{"formula": "NiPd2Te2", "sg": "Ibam", "xc": "r2SCAN", "net magnetic moment [μB per formula unit]": 0.00}
{"formula": "trigonal TaTi₂CN₂", "sg": "P3m1, #156", "xc": "PBE", "remark": "another spin order may be lower", "net magnetic moment [μB per formula unit]": 1.3}